r²SCAN+rVV10+SOC predicts that Ga₂InTeSSe (Cm) has a volume of the conventional unit cell of 662.2 Å³ and a number of atoms in the cell of 24.

MACE-MPA-0 (machine-learned potential) predicts that NbZrO₄ (P-4m2) has a volume of the conventional unit cell of 67.85 Å³ and a number of atoms in the cell of 6.

PBE+D3 predicts that cubic cesium lead trichloride (Pm-3m) has a volume of the conventional unit cell of 182.1 Å³ and a number of atoms in the cell of 5.

r²SCAN+U predicts that Ga3V5O12 (I212121) has a volume of the conventional unit cell of 859.2 Å³, a number of formula units Z of 4 and a volume per atom of 10.74 Å³.

PBEsol predicts that Pb₂Cd₂Rb₃Cs (Pm) has a volume of the conventional unit cell of 339.6 Å³ and a number of formula units Z of 1.

MACE-MPA-0 (machine-learned potential) gives HfSiO₄ (hafnium orthosilicate) (F-43m) a volume of the conventional unit cell of 561.5 Å³ and a number of atoms in the cell of 24.

LDA predicts that In₄PAsSb₂ (C2) has a volume of the conventional unit cell of 474.8 Å³, a number of atoms in the cell of 16 and a volume per atom of 29.67 Å³.

PBEsol predicts that cubic calcium titanium oxide has a volume of the conventional unit cell of 56.82 Å³, a number of formula units Z of 1 and a volume per atom of 11.36 Å³.

r²SCAN gives RuW₂Ta₃ (P4/mmm) a volume of the conventional unit cell of 98.83 Å³ and a number of formula units Z of 1.

r²SCAN+U gives CeAgRbBr₅ (C2/c) a volume of the conventional unit cell of 1232 Å³, a number of atoms in the cell of 32 and a volume per atom of 38.51 Å³.

PBEsol gives MgCd (P-6m2) a volume of the conventional unit cell (2 atoms) of 42.06 Å³ and a volume per atom of 21.03 Å³.

optB88-vdW predicts that CaSe₂ (C2/c) has a volume of the conventional unit cell of 312.3 Å³ and a number of atoms in the cell of 12.

LDA+SOC gives SnMg₆SiNF (F-43m) a volume of the conventional unit cell of 632.3 Å³, a number of formula units Z of 4 and a volume per atom of 15.81 Å³.

EAM (force field) predicts that Ta5Pd (P4/mmm) has a volume of the conventional unit cell of 107.4 Å³, a number of atoms in the cell of 6 and a volume per atom of 17.90 Å³.

PBEsol gives MnWTa₂ (P4/mmm) a volume of the conventional unit cell of 61.39 Å³, a number of atoms in the cell of 4 and a volume per atom of 15.35 Å³.

vdW-DF2 predicts that Ag3AuO6 (P1) has a volume of the conventional unit cell (10 atoms) of 142.4 Å³ and a volume per atom of 14.24 Å³.

PBEsol gives TiAl (P-6m2) a volume of the conventional unit cell (2 atoms) of 32.38 Å³.

MEAM (force field) gives PtCu2 (P-3m1) a volume of the conventional unit cell (6 atoms) of 79.51 Å³ and a volume per atom of 13.25 Å³.

TM predicts that LaAcCs₂Se₃S (Pm) has a volume of the conventional unit cell of 286.9 Å³ and a number of formula units Z of 1.

r²SCAN+rVV10 predicts that RbCs₂As₂Cl₉ (P-3m1) has a volume of the conventional unit cell of 405.0 Å³ and a number of atoms in the cell of 14.

PBEsol predicts that RhKTe₂ (R-3m) has a volume of the conventional unit cell (hexagonal axes) of 328.4 Å³, a number of formula units Z of 3 and a volume per atom of 27.37 Å³.

r²SCAN predicts that WSi₃O₈ (Immm) has a volume of the conventional unit cell of 209.4 Å³ and a number of atoms in the cell of 24.

PBE predicts that chalcopyrite silver indium diselenide has a volume of the conventional unit cell of 463.2 Å³ and a number of formula units Z of 4.

r²SCAN+rVV10 predicts that SnPb₅O₈ (P2₁2₁2) has a volume of the conventional unit cell (Z = 2) of 492.8 Å³ and a volume per atom of 17.60 Å³.